First-principles data

compound, symmetry, system, functional, binding energy E_bind of the lowest momentum-direct exciton [eV], E_opt (first bright exciton) [eV], 589 nm refractive index with excitonic contributions included
Y2SiMoO8, "I-4, tetragonal", fixed Y2GeMoO8 cell, HSE06+BSE, 0.989, 2.911, 2.114